- CaZn2P2 (CaAl2Si2 type, P-3m1, Z = 1, X-ray diffraction): cell volume V (experimental) 96.53 Å³, or 19.31 Å³ per atom
- PuO2 (fluorite, Fm-3m, 12 atoms per cell): cell volume V (experimental) 156.2 Å³, or 13.02 Å³ per atom